Q: What does r2SCAN+U give for AgMnF5 (silver manganese fluoride) [#2]?
A: The volume of the conventional unit cell (7 atoms) is 96.88 Å³.

Task: estimate the SevenNet-0 (machine-learned potential) result for body-centered cubic tungsten.
Answer: unit-cell volume (2 atoms) 32.46 Å³